Task: estimate the HSE06+SOC result for AlP/GaP on GaAs0.875P0.125(110).
Answer: conduction band offset (GaP relative to AlP) 0.358 eV, valence band offset (AlP relative to GaP) -0.573 eV, computed bandgap of AlP 2.07 eV and computed bandgap of GaP 1.86 eV
As measured, the interface of AlP with GaP (zincblende) has a valence band offset of 0.55 eV (GaP's edge is the higher).